Calculated properties

PbHgCu<sub>2</sub>Se<sub>4</sub> [I-42m, tetragonal] by r2SCAN → unit cell volume (Z = 2) 408.8 Å³
SnPb<sub>3</sub>O [Pm-3m, cubic] by HSE06 → conventional cell volume (5 atoms) 127.3 Å³
CoPdGe [P4/nmm] by r2SCAN → conventional cell volume (6 atoms) 81.90 Å³
LuVO4 [P2/c] by MACE-MPA-0 (machine-learned potential) → unit cell volume 135.2 Å³, number of atoms in the cell 12, volume per atom 11.26 Å³